First-principles data

| Formula | Space group | Case | Theory | Remark | Result |
|---|---|---|---|---|---|
| OsGe | P2<sub>1</sub>3 | - | r²SCAN | - | modulus of elasticity in shear 72 GPa; modulus of elasticity in tension 193 GPa |
| MgNi | Fd-3m | - | r²SCAN | - | E<sub>form</sub> -0.14 eV/atom |
| Ru<sub>3</sub>CuAl<sub>2</sub> | P-3m1 | (10-10) surface plane, 3.6 Å thick | BEEF-vdW | - | DOS near E<sub>F</sub> (about ±0.2 eV) 1.341 states/eV per atom |
| TaSi<sub>2</sub>C<sub>3</sub> | P3m1 | +2% strain along the [0001] axis, no transverse cell relaxation | AM05 | - | DOS near E<sub>F</sub> (about ±0.2 eV) 0.415 states/eV per atom; strain-induced change in total energy 6.311 meV/atom; uniaxial tensile stress (negative in compression) 8.424 GPa |
| HfPtO4 | Cmmm | started as P2/m | DFT-LDA | doubtful: it includes the strain energy of another functional's geometry | E<sub>form</sub> -2.32 eV/atom |
| Zr<sub>2</sub>Te<sub>4</sub>SeS | Pm | - | rVV10 | - | average volume per atom 27.5 Å³ per atom |
| MoSe3SBr | P-1 | - | HSE | - | calculated direct band gap 2.11 eV; calculated energy gap including spin-orbit interaction 1.86 eV |
| GeAs<sub>2</sub>O<sub>7</sub> | P-1 | - | r²SCAN | - | average volume per atom 13.0 Å³ per atom |